Computed values

formula & symmetry & theory & E_m (Cu_i, lowest-barrier path, HSE06) [eV] \\
\hline
Ca3Bi2Ge3O12 & Ia-3d & HSE06 (on a learned potential's structures, which DFT didn't relax again where its forces were small, with any size correction from that potential's own relaxations, and in HSE06's lattice) & 0.607 \\